Calculated properties

rev-vdW-DF2 run on Ta3NbC4 (I4/mmm) finished: heat of formation = -0.65 eV per atom
r2SCAN run on CaCo (P63/mmc) finished: heat of formation = 0.31 eV per atom
r2SCAN+rVV10 run on TbBiTe₃ (No. 70) finished: heat of formation = -0.93 eV per atom
r2SCAN+rVV10 run on NpPtSb (F-43m) finished: heat of formation = -1.00 eV per atom